First-principles data

Q: What does r2SCAN+U give for Cs2ZnNiF6 [R-3m]?
A: The effective mass of electrons in the (001) plane is 11 m_0.

Task: estimate the r2SCAN and PBEsol+U result for MnZn2Se3 [No. 9].
Answer: 46 component of the elastic stiffness tensor in Voigt notation -8.4 GPa

Q: What does r2SCAN+U give for AlMnYO5 [No. 55]?
A: The electric field gradient Vzz at Y is 4.27 ×10²¹ V/m², the yttrium electric field gradient (EFG) asymmetry parameter is 0.88, the electric field gradient Vzz at Mn is -2.05 ×10²¹ V/m², the manganese electric field gradient (EFG) asymmetry parameter is 0.27, the absolute value of eQV_zz/h at the manganese nucleus is 16.3 MHz and the Mn NQR frequency ν_NQR (highest line) is 4.83 MHz.

Q: What does hybrid DFT (HSE06) give for AgFeS2O8 [No. 12]?
A: The ion-clamped dielectric constant is 3.13, the refractive index n is 1.77, the double refraction is 0.050, the normal-incidence reflectivity from ε∞ is 0.077 and the electronic contribution to the polarizability is 15.2 Å³ per formula unit.

Q: What does PET-MAD-S 1.6 (machine-learned potential) give for RbZnSb [P63/mmc]?
A: The lowest zone-center optical phonon frequency (negative if imaginary) is 37.87 1/cm, the κl,avg (300 K) is 3.096 W/(m·K), the lattice thermal conductivity perpendicular to the c axis at 300 K is 4.085 W/(m·K), the c-axis component of the lattice thermal conductivity tensor at 300 K is 1.118 W/(m·K) and the average κL at 300 K (isotopically pure) is 3.169 W/(m·K).

Q: What does r2SCAN+rVV10 give for C8H7Co2O6P [No. 9]?
A: The electric field gradient Vzz at P is -2.63 ×10²¹ V/m² and the phosphorus electric field gradient (EFG) asymmetry parameter is 0.72.

Task: estimate the DFT (r2SCAN) result for TiAg4Zn5 [P4/mmm].
Answer: electric field gradient Vzz at Ti 1.57 ×10²¹ V/m², titanium electric field gradient (EFG) asymmetry parameter 0.00, absolute value of eQV_zz/h at the titanium nucleus 9.39 MHz and Ti NQR frequency ν_NQR (highest line) 2.01 MHz

Q: What does DFT (PBEsol) give for InAlV4C2 [No. 187] (SL with (m, n) = (1, 1))?
A: The atomic volume is 12.4 Å³ per atom.

Task: estimate the r2SCAN+rVV10 result for amorphous germanium-antimony-tellurium (8 at.% Ge, 39 at.% Sb and 53 at.% Te) (remark: a learned potential made the glass; this method failed its lab check; its conductivities tend to be low).
Answer: κAF at 300 K 0.160 W/(m·K) and thermal diffusivity κ/(ρc) at 300 K 0.136 mm²/s

Q: What does DFT (r2SCAN) give for double perovskite IrYSr2O6 [No. 14]?
A: The plasma frequency is 1.58 eV, the √⟨v_F²⟩ is 1.96 ×10⁵ m/s, the bulk resistivity × electron mean free path is 42.8 ×10⁻¹⁶ Ω m², the ħω_p,min is 1.42 eV, the maximum plasma frequency is 1.71 eV and the resistivity–mean free path product along the best axis is 37.1 ×10⁻¹⁶ Ω m².

Task: estimate the DFT (r2SCAN) result for BaP [No. 189].
Answer: NLO coefficient d_powder 0.49 pm/V, d_max for E(2ω) ∥ E(ω) 0.71 pm/V and Miller's rule coefficient Δ 0.002 pm/V

Q: What does DFT (r2SCAN) give for Ru3Ti2As2 [No. 160]?
A: The ion-clamped dielectric constant is 26.4, the ε_ion is 25.9, the refractive index n is 5.14, the double refraction is 0.089, the normal-incidence reflectivity from ε∞ is 0.454 and the electronic contribution to the polarizability is 22.5 Å³ per formula unit.

Q: What does DFT (r2SCAN) give for In2Ag6Sr [No. 123]?
A: The ε″ (interband, 0.5 eV) is 104, the ε″ (interband, 0.75 eV) is 69, the ε″ (interband, 1 eV) is 34, the ε″ (interband, 1.25 eV) is 17, the ε″ (interband, 1.5 eV) is 16 and the ε″ (interband, 2 eV) is 10.

Task: estimate the DFT (r2SCAN) result for Sn8RhSr2 [No. 123].
Answer: formation energy -0.36 eV/atom

Task: estimate the r2SCAN with HSE06 band edges result for Al on Ge's site in La3CuGeS7 [P63] (remark: further charges may be stable).
Answer: unpaired electron number in the q = 0 state 1 and unpaired electron number in the q = -1 state 0.00

Task: estimate the r2SCAN+U result for BaCo2(AsO4)2 [R-3].
Answer: pressure coefficient of the highest-frequency mode 4.8 cm-1/GPa, γi of the highest-frequency mode 0.29, minimum mode Grüneisen parameter γ_min (ω ≥ 50 cm-1) -0.1 and bulk modulus (K) 55 GPa

Q: What does r2SCAN+rVV10 give for amorphous Al24.6Zn8.2Na6Si4.3O56.8 (remark: a learned potential made the glass)?
A: The Cahill-Watson-Pohl minimum thermal conductivity at T = 300 K is 1.2 W/(m·K), the Cahill minimum lattice thermal conductivity κ_min at high temperature is 1.4 W/(m·K), the vL is 6.44 km/s and the shear wave speed is 3.55 km/s.

Q: What does hybrid DFT (HSE06) give for Hf3TiPd2 [P4mm]?
A: The DOS near EF (about ±0.2 eV) is 0.537 states/eV per atom.

Q: What does DFT (r2SCAN) give for Cu4PdLa2Ge3 [No. 115]?
A: The small-sphere absorption in water over the 400–700 nm range is 19 μm²/μm³ and the small-sphere absorption in water over the 700–1350 nm range is 5.9 μm²/μm³.

Q: What does DFT (PBEsol) give for Y3NiIn5 [P-62m]?
A: The unit-cell edge length a is 7.367 Å, the lattice constant c is 4.352 Å, the ρ_calc is 7.302 g cm⁻³ and the average nearest-neighbor distance ⟨dNN⟩ is 2.843 Å.

Task: estimate the r2SCAN+D3(BJ) result for C2H7ClN4O4Se [P-1].
Answer: computed Eg (direct) 3.158 eV

Q: What does r2SCAN+D3(BJ) give for C14H14N4Se6 [No. 2]?
A: The ρ_calc is 2.794 g cm⁻³, the average nearest-neighbor distance ⟨dNN⟩ is 1.236 Å, the unit-cell edge length a is 3.102 Å, the lattice parameter b is 9.751 Å, the lattice constant c is 14.19 Å and the avg. 1NN shell distance (Se site) is 1.879 Å.

Task: estimate the r2SCAN+rVV10 with HSE06 band edges result for an orthorhombic perovskite BaTiO3(010)/SrF2(110) junction.
Answer: VBO (BaTiO3 − SrF2) 3.02 eV and CBO (BaTiO3 − SrF2) -2.54 eV

Task: estimate the DFT (r2SCAN) result for Fe4WGe [No. 74].
Answer: nearest-neighbour Fe–Fe distance 2.49 Å, NN Fe–Ge separation 2.51 Å and NN W–Fe separation 2.54 Å